Computed values

According to DFT (r2SCAN), RuPtNiAl₃ [P4mm, tetragonal] has a unit-cell volume of 78.78 Å³, a number of atoms in the cell of 6 and a volume per atom of 13.13 Å³. At the MACE-MPA-0 (machine-learned potential) level, pyrite-type PdS2 [Pa-3] shows a unit cell volume (12 atoms) of 208.4 Å³. At the r2SCAN+rVV10 level, Li₂MnS₂ [I4/mmm, tetragonal] shows a unit cell volume of 252.5 Å³ and a number of atoms in the cell of 10. At the DFT (r2SCAN) level, MoSiC₂ [R3m, rhombohedral] shows a unit cell volume (hexagonal axes) of 124.2 Å³ and a number of formula units Z of 3. According to DFT (PBEsol), Nb₃Pt₄ [I4/mmm, tetragonal] has a cell volume V of 227.6 Å³ and a number of atoms in the cell of 14. At the DFT (PBEsol) level, Fe5Pt3Pd2 [P4/mmm] shows a cell volume (Z = 1) of 133.3 Å³. According to HSE06+D3(BJ), NbSn₂PtS₈ [P2/m, monoclinic] has a unit cell volume of 244.6 Å³ and a number of atoms in the cell of 12. At the rVV10 level, Pb4H6Cl10Si4 [P-1] shows a cell volume (24 atoms) of 604.7 Å³. At the DFT (PBE) level, IrIn₂ [Fddd, orthorhombic] shows a volume of the unit cell (Z = 16) of 985.6 Å³ and a volume per atom of 20.53 Å³. At the DFT (PBEsol) level, Fe₂B₂O₅ [P1̄, triclinic] shows a unit-cell volume (18 atoms) of 169.9 Å³ and a volume per atom of 9.440 Å³. At the DFT (PBEsol) level, AlBNP [P3m1] shows a unit cell volume of 45.74 Å³ and a number of atoms in the cell of 4. At the DFT (r2SCAN) level, NaCl₃ [R3̄m, rhombohedral] shows a cell volume (hexagonal axes, Z = 3) of 342.1 Å³. At the DFT (r2SCAN) level, MnNi₅ [P6̄2m, hexagonal] shows a volume of the unit cell of 65.90 Å³ and a number of atoms in the cell of 6. According to DFT (r2SCAN), FeGa [P6/mmm] has a unit-cell volume (Z = 3) of 89.58 Å³. At the DFT (r2SCAN) level, LiReO₄ [F4̄3m, cubic] shows a unit cell volume of 601.2 Å³ and a number of formula units Z of 4. According to DFT (PBEsol), YAg3Ge [P4mm] has a volume of the unit cell (Z = 1) of 98.76 Å³ and a volume per atom of 19.75 Å³. At the r2SCAN-L level, YHfIrZn [F4̄3m, cubic] shows a cell volume (Z = 4) of 308.1 Å³ and a volume per atom of 19.25 Å³. At the r2SCAN+rVV10 level, Rb₂AuGaCl₆ [P1, triclinic] shows a unit cell volume (10 atoms) of 300.0 Å³. At the PBE+D3(BJ) level, ZrI₅ [Cmcm, orthorhombic] shows a unit cell volume (Z = 4) of 880.2 Å³. According to EAM (force field), AlCu [R3̄m, rhombohedral] has a volume of the conventional unit cell (hexagonal axes) of 160.5 Å³, a number of atoms in the cell of 12 and a volume per atom of 13.38 Å³. At the r2SCAN+D3(BJ) level, Li₂Mg₂TlGaO₆ [C2, monoclinic] shows a volume of the conventional unit cell (24 atoms) of 234.1 Å³ and a volume per atom of 9.753 Å³. At the DFT (r2SCAN) level, Ir₂Ge₃ [C2/c, monoclinic] shows a cell volume (20 atoms) of 353.1 Å³ and a volume per atom of 17.65 Å³. According to DFT (PBEsol), Cd₄Hg₃S₆Se [R3m, rhombohedral] has a volume of the conventional unit cell (hexagonal axes, Z = 3) of 1069 Å³ and a volume per atom of 25.45 Å³. According to DFT (PBEsol), ordered Ta₀.₅Nb₀.₅Co₃Al₂ [I4/mmm, tetragonal] has a cell volume V (24 atoms) of 289.1 Å³ and a volume per atom of 12.04 Å³.